{"compound": "W2TiC3", "space_group": "Cm, no. 8", "method": "PET-OMat-S (machine-learned potential)", "unit cell volume [Å³]": 126.4, "number of atoms in the cell": 12}
{"compound": "KPd2O3", "space_group": "R-3m, no. 166", "method": "GGA-PBE", "unit-cell volume (hexagonal axes, Z = 6) [Å³]": 623.4}
{"compound": "Y3In2Al3N8", "space_group": "Cm, no. 8", "method": "GGA-PBEsol", "unit-cell volume [Å³]": 375.7, "number of formula units Z": 2}
{"compound": "TiRh", "space_group": "R-3m, no. 166", "method": "GGA-PBEsol", "volume of the unit cell (hexagonal axes, Z = 3) [Å³]": 89.39, "volume per atom [Å³]": 14.90}
{"compound": "RaTiO3", "space_group": "Pm-3m, no. 221", "method": "r²SCAN", "unit-cell volume (5 atoms) [Å³]": 66.45}
{"compound": "AuGe4", "space_group": "Ccce, no. 68", "method": "rSCAN", "conventional cell volume [Å³]": 381.8, "number of atoms in the cell": 20}
{"compound": "Sc2HfInC", "space_group": "P4/mmm, no. 123", "method": "HISS+SOC", "unit cell volume (Z = 1) [Å³]": 91.51}
{"compound": "NbCoC2", "space_group": "P4/nmm, no. 129", "method": "r²SCAN", "unit cell volume [Å³]": 74.88, "number of formula units Z": 2}